First-principles data

Formula	Space group	Case	Functional	Remark	Result
CoNi2Cu2Al5	P4mm, no. 99	-	PET-OMat-S (machine-learned potential)	-	formation energy -0.5 eV per atom
KLiSi2O5	P2_1, no. 4	-	HSE06	-	calculated energy gap 6.6 eV
a-B–C–H (42 at.% B, 48 at.% C and 10 at.% H, density 1.727 g/cm³)	-	-	r2SCAN+rVV10	a learned potential made the glass	Cahill-Pohl minimum thermal conductivity at room temperature 1.7 W m⁻¹ K⁻¹; Cahill-Pohl lower limit to the thermal conductivity at high T 2.7 W m⁻¹ K⁻¹; P-wave velocity VP 10.3 km/s; transverse acoustic velocity 6.01 km/s
Sc6Cu2O	P2_1/c, no. 14	-	r2SCAN	-	single-crystal elastic constant C46 2.0 GPa
LaPt2Zn9	I4_1/amd, no. 141	(310) facet	r2SCAN	-	E_surf 1.2 J/m²
SrAgTeF	P4/nmm, no. 129	hole transport	r2SCAN + spin-orbit coupling	-	highest power factor normalised by the relaxation time at 600 K with a Seebeck coefficient of magnitude no less than 100 microvolts per K 17 ×10¹⁰ W/(m K² s)
La2Pd3Zn4In	P-4m2, no. 115	-	r2SCAN	metallic, and in good metals electrons carry most of the heat	bulk-to-shear modulus ratio 5.14; P-wave velocity VP 3.76 km/s; transverse wave speed cT 1.48 km/s; average sound speed v_avg 1.68 km/s; θD 184 K; κL,min 0.51 W m⁻¹ K⁻¹
BaSrS6	C2	1 + 1 superlattice	PBEsol	-	hole effective mass (harmonic mean over directions) 0.731 mₑ
Rb3Na2I3Cl2	I4/mmm, no. 139	-	r2SCAN+rVV10	-	electron density-of-states effective mass 0.37 mₑ; effective density of states in the conduction band at room temperature 5.6e+18 per cm³; energy difference between the first and second conduction bands 0.69 eV; hole effective mass mp* 2.8 mₑ; valence-band density-of-states effective mass 5.6 mₑ; NV (300 K) 3.3e+20 per cm³
Mg3RhAg2	P4/mmm, no. 123	-	r2SCAN	-	volume per atom 17 A^3/atom
TlTmSe2	R-3m, no. 166	-	r2SCAN+rVV10	-	average Bader volume per Tl atom 30.0 Å^3; average Bader volume per Tm atom 15.2 Å^3; average Bader volume per Se atom 32.7 Å^3
CaBi(BO3)2	R-3, no. 148	-	r2SCAN	-	absolute value of eQV_zz/h at the bismuth nucleus 26.2 MHz; highest Bi NQR frequency 4.37 MHz; boron electric field gradient (Vzz) 3.11 ×10²¹ V/m²; EFG asymmetry (B) 0.00; absolute value of eQV_zz/h at the boron nucleus 3.05 MHz; highest B NQR frequency 1.52 MHz